Calculated properties

r2SCAN with HSE06 band edges predicts that F_S in NaCuZrS₃ (space group Cmcm, #63) (Wyck. 8f, x/a = 0, y/b = 0.37, z/c = 0.56) (remark: further charges may be stable) has a N_unpaired (q = +1) of 0.00 and a N_unpaired (q = 0) of 1.
r2SCAN with HSE06 band edges predicts that Cr_Zn in wurtzstannite Cu₂ZnGeS₄ has a N_unpaired (q = +1) of 3, a N_unpaired (q = 0) of 4 and a N_unpaired (q = -1) of 5.
r2SCAN+rVV10 with HSE06 band edges predicts that N_Se in SiSeS (space group C2/m, #12) (remark: further charges may be stable) has a N_unpaired (q = 0) of 1 and a N_unpaired (q = -1) of 0.00.
r2SCAN with HSE06 band edges gives V_P in Pb₄O(BO₃)(PO₄) (space group P2₁/c, #14) a N_unpaired (q = +2) of 1, a N_unpaired (q = +1) of 0.00, a N_unpaired (q = 0) of 1, a N_unpaired (q = -1) of 0.00, a N_unpaired (q = -4) of 1 and a N_unpaired (q = -5) of 0.00.
r2SCAN+rVV10 with HSE06 band edges predicts that In on Cd's site in MgCd2Te3 (space group Cc) (site 4a at 0.0 0.25 0.5) has a N_unpaired (q = +1) of 0.00, a N_unpaired (q = 0) of 1 and a N_unpaired (q = -1) of 0.00.
r2SCAN with HSE06 band edges predicts that V_Al in GaAl₂P₃ (space group Cc, #9) (Wyckoff site 4a, x = 0.5, y = 0.08, z = 0.5) (remark: further charges may be stable) has a N_unpaired (q = +1) of 0.00.
r2SCAN with HSE06 band edges predicts that V_O in Y₆SeO₁₂ (space group R3̄, #148) (Wyck. 18f, x/a = 0.04, y/b = 0.18, z/c = 0.89) (remark: further charges may be stable) has a N_unpaired (q = +2) of 0.00, a N_unpaired (q = +1) of 1 and a N_unpaired (q = 0) of 0.00.
r2SCAN+rVV10 with HSE06 band edges predicts that Sbᵢ in Ga₂AlSb₃ (space group I4̄m2, #119) has a N_unpaired (q = +1) of 0.00, a N_unpaired (q = 0) of 1 and a N_unpaired (q = -1) of 0.00.
r2SCAN with HSE06 band edges predicts that O vacancy in CaAs2O6 (space group P-31m) (remark: further charges may be stable) has a N_unpaired (q = +2) of 0.00, a N_unpaired (q = 0) of 0.00, a N_unpaired (q = -1) of 1 and a N_unpaired (q = -2) of 0.00.